cubic MgCoNiGa intermetallic (space group F-43m, no. 216) | r²SCAN | number of electrons in occupied 4p states per Ga atom: 3.0 | occupied Ga 4p band centre relative to EF: -3.46 eV
orthorhombic ordered Sr0.5Ca1.5Sn (space group Pmc2_1, no. 26) | r²SCAN | electron Fröhlich parameter αe: 0.482 | electron polaron binding energy: 8.9 meV | m*_pol (electron): 0.26 m0 | αh: 0.698 | polaronic binding energy of a hole: 13 meV | hole polaron effective mass: 0.49 m0
tetragonal K2SnCl6 (space group P4/mnc), electrons | HSE06 + SOC | Seebeck coefficient S at T = 900 K and doping concentration 1e+18 cm⁻³: -568 μV/K | Seebeck coefficient S at T = 900 K and doping concentration 1e+19 cm⁻³: -371 μV/K | Seebeck coefficient S at T = 900 K and doping concentration 1e+20 cm⁻³: -185 μV/K
tetragonal MgCaSi2P4 (space group I-4, no. 82) | r²SCAN | frequency of the most intense Raman mode: 316 1/cm | area percentage of the strongest Raman peak: 22 | scattering efficiency of the strongest Raman-active phonon: 340 ×10⁻⁹ per cm per sr | Raman efficiency (total): 1600 ×10⁻⁹ per cm per sr | Tr(ε∞)/3: 8.50